## Pb2AlNbO6 (Fm-3m), +2.4% uniaxial strain along [110]
r²SCAN results
remark: doubtful
average electron effective mass: 0.64 m_e

## C9H11N3S2 (P-1)
r2SCAN+rVV10 results
average electron effective mass: 1.90 m_e